Calculated properties

Compound, Symmetry, Functional, Absorption of a small sphere in water (400 to 700 nm) [μm²/μm³], Absorption of a small sphere in water (700 to 1350 nm) [μm²/μm³]
SrAu2, Imma, r²SCAN, 22, 13
LaZnGa2Al, I-4m2, r²SCAN, 11, 4.4
Ca2Ni3P4Pd, "P-4m2, No. 115", r²SCAN, 26, 5.9
Ag2Zn9Zr, "R-3m, No. 166", r²SCAN, 9.8, 4.0
CuO6OsSr2, "I4/m, No. 87", r2SCAN+U, 6.5, 3.0
As2AuNiSr2, "P-6m2, No. 187", r²SCAN, 17, 8.6
Li5Pd6Sn, "Cmmm, No. 65", r²SCAN, 23, 4.5
Er3InN, Pm-3m, r²SCAN, 13, 1.7